Rh$_4$ScB$_4$ [P4$_2$/nmc]
functional: r2SCAN
spectral reflectance R(λ) at 450 nm: 54 %
spectral reflectance R(λ) at 550 nm: 52 %
spectral reflectance R(λ) at 633 nm: 51 %
spectral reflectance R(λ) at 650 nm: 51 %

Al$_7$CuLaCa [P4mm]
functional: r2SCAN
spectral reflectance R(λ) at 450 nm: 63 %
spectral reflectance R(λ) at 550 nm: 64 %
spectral reflectance R(λ) at 633 nm: 61 %
spectral reflectance R(λ) at 650 nm: 60 %

Al$_2$In$_2$Sr$_3$ [C2/m]
functional: r2SCAN
spectral reflectance R(λ) at 450 nm: 49 %
spectral reflectance R(λ) at 550 nm: 51 %
spectral reflectance R(λ) at 633 nm: 53 %
spectral reflectance R(λ) at 650 nm: 54 %

Ga$_3$Ca$_3$Si$_2$ [Cmcm]
functional: r2SCAN
spectral reflectance R(λ) at 450 nm: 49 %
spectral reflectance R(λ) at 550 nm: 46 %
spectral reflectance R(λ) at 633 nm: 44 %
spectral reflectance R(λ) at 650 nm: 45 %